DFT results

| Crystal | Symmetry | Theory | Mean longitudinal polar phonon [meV] |
|---|---|---|---|
| CaBiO3 | R3 | DFT-r2SCAN | 56 |
| W3MoSe2S6 | P-6m2 | r2SCAN+rVV10 and r2SCAN | 37 |
| Bi2ZnO4 | C2/m | DFT-r2SCAN | 41 |
| BaLaAgSeS2 | Cmcm | r2SCAN+rVV10 and r2SCAN | 26 |
| Cd4TeSeS2 | I-42m | r2SCAN+rVV10 and r2SCAN | 30 |
| BaSrAuSb | F-43m | r2SCAN+rVV10 and r2SCAN | 16 |
| ullmannite-type BiIrSe | - | DFT-r2SCAN | 19 |
| TlTmS2 | R-3m | r2SCAN+rVV10 and r2SCAN | 28 |
| CaMg3O4 | Pmmm | DFT-r2SCAN | 73 |
| Tl2ZrSe3 | P21/m | r2SCAN+rVV10 and r2SCAN | 20 |
| Y2S3 | Pnma | DFT-r2SCAN | 40 |
| ScInTe3 | Cmc21 | r2SCAN+rVV10 and r2SCAN | 25 |
| Y2HfO5 | C2/c | DFT-r2SCAN | 70 |
| Ca4BiSbO | I4mm | r2SCAN+rVV10 and r2SCAN | 29 |
| Ca2La2MgTi3O12 | P1 | DFT-r2SCAN | 75 |
| MgHg2S3 | Cmc21 | r2SCAN+rVV10 and r2SCAN | 27 |